Formula; Space group; Method; Estimated energy of Ce³⁺'s lowest 4f-5d absorption [eV]
Sr3Al2Hf2SiO12; #142; r2SCAN+U ΔSCF, scaled to measurement; 2.86